We ran DFT-r2SCAN on monoclinic Na$_2$YSbS$_4$ (P2/m) and found that its unit cell volume is 182.4 Å³ and its number of formula units Z is 1.

When orthorhombic CsYTe$_2$ (cesium yttrium telluride) (Cmcm) is calculated with DFT-PBEsol, the unit cell volume is 604.5 Å³ and the number of formula units Z is 4.